First-principles data

1. ytterbium palladium oxide YbPdO3 in Cmcm, no. 63: HSE theoretical band gap 0.96 eV
2. CsNaMg2P2 in P4mm: RS-DDH theoretical band gap 2.06 eV
3. Ba2DyCu4O8 in Cmmm: r²SCAN (remark: 4f levels left out) theoretical band gap 0.00 eV
4. chalcopyrite copper gallium selenide: HSE theoretical band gap 1.36 eV; vs expt.: band gap 1.68 eV (chalcopyrite)